anatase TiO2 (space group I41/amd), interstitial Pd | r2SCAN with HSE06 band edges (remark: further charges may be stable) | unpaired electrons (charge +4) 0.00 | unpaired electrons (charge +2) 0.00 | unpaired electrons (charge +1) 1 | unpaired electrons (charge 0) 0.00
CuInSiS4 (space group I-4), Ni_Cu center | r2SCAN with HSE06 band edges | emission width at 300 K (electron capture at charge +1) 0.28 eV
Mn7Ir (space group I4/mmm) | SevenNet-0 (machine-learned potential) (remark: without LO-TO splitting) | highest zone-center phonon frequency 346 cm-1
Li2PbRh2O6 (space group C2/m) | r²SCAN | electrons per atom (filled shells, O 2p) 4.9 | band centre from the valence band top (filled shells, O 2p) -3.92 eV
LaMg6Zn2 (space group P4/mmm) | r²SCAN | interband ε2 (3 eV) 6.2 | interband ε2 (5 eV) 2.3
Si(110)/NiSi2(110) heterointerface with Ga atoms occupying Si sites, impurity sheet density 1.59×10¹⁴ cm⁻² | r²SCAN (remark: an idealized interface; this method failed its lab check) | shift of the electron barrier (doped less clean) 0.01 eV
Ti3NbCu2 (space group P4/mmm) | PBEsol | volume 14.9 Å³/atom
Zr2Ti3Si4 (space group P21/c) | PBEsol | volume 15.9 Å³/atom
Zr4CdSiC2 (space group P-6m2) | SevenNet-0 (machine-learned potential) | lowest optical phonon at the zone centre (negative if imaginary) 56.93 cm⁻¹
SrRhAl2 (space group Cmcm) | r²SCAN | density 4.60 g/cm³ | energy above competing phases 31 meV/atom | cohesive energy 4.29 eV/atom | states at Fermi level 0.49 per eV per atom
Cu3Mg2SbO6 (space group R-3c), at 300 kelvin | r²SCAN | lattice thermal conductivity within one 100 nm grain (a) 7.1 W/(m K) | lattice thermal conductivity within one 100 nm grain (b) 7.1 W/(m K) | lattice thermal conductivity within one 100 nm grain (c) 10 W/(m K)
Ac2AgNiO6 (space group P21/c) | r2SCAN+U | nearest neighbours (Ni–O) 1.94 Å | nearest neighbours (Ag–O) 2.06 Å | nearest neighbours (Ac–O) 2.55 Å
ScAl3N4 (space group Cm), holes | r2SCAN+SOC | Seebeck coefficient at 900 K (doping 1e+18 per cm³) 868 μV/K | Seebeck coefficient at 900 K (doping 1e+19 per cm³) 670 μV/K | Seebeck coefficient at 900 K (doping 1e+20 per cm³) 472 μV/K | Seebeck coefficient at 900 K (doping 1e+21 per cm³) 274 μV/K
Ba2AgBi (space group Fm-3m), electrons | HSE06+SOC | Seebeck coefficient at 900 K (doping 1e+18 per cm³) -25 μV/K | Seebeck coefficient at 900 K (doping 1e+19 per cm³) -64 μV/K | Seebeck coefficient at 900 K (doping 1e+20 per cm³) -182 μV/K | Seebeck coefficient at 900 K (doping 1e+21 per cm³) -70 μV/K
NiSeO2 (space group P1) | r2SCAN+U (remark: without LO-TO splitting) | highest zone-center phonon frequency 812 cm-1
MgSnAt4 (space group C2/m), sheet, 2 monolayers | HSE06+D3 | cleavage energy 0.14 J/m2
Cd3TeSe2 (space group Cc) | r2SCAN+rVV10 | formation energy -0.65 eV/atom
Ti5GaAl4 (space group P4/mmm) | r²SCAN | phonon energy below which half of the resistivity at 77 K lies 17 meV
Mg3La3Pt2Zn (space group P-62m) | r²SCAN | density of states within about 0.2 eV of the Fermi level 0.627 states/eV per atom
Zn3Al7 (space group C2/m) | r²SCAN | elastic constant (C46) -0.1 GPa
PtNi (space group Pmmn) | PBEsol | net magnetic moment 0.54 μB/atom; vs experiment: PtNi (disordered, Fm-3m): saturation moment per atom 0.25 μB (disordered, vibrating sample magnetometer)
Rb3Bi5Cu2S10 (space group Pnnm) | r2SCAN+rVV10 shifted to the HSE06 gap | refractive index at long wavelengths 2.86 | electronic permittivity 8.18 | refractive index at 589 nm 3.23 | birefringence at long wavelengths 0.160 | birefringence at 589 nm 0.267 | onset of direct absorption at 1 per μm 1.56 eV
tetragonal Zr3GeO8(101) deposited on chalcopyrite AgGaTe2(101) | r2SCAN+rVV10 | work of separation 0.77 J/m² | shortest distance across 1.83 Å
IrAlO4 (space group Pmmm), Pmmm atomic arrangement with 50% mixed pairs | PBEsol | energy relative to the I41md order 57.19 meV/atom | Poisson's ratio (Hill average) 0.302 | longitudinal speed of sound in a polycrystal 7.071 km/s | transverse speed of sound in a polycrystal 3.764 km/s | elastic Debye temperature 584.9 K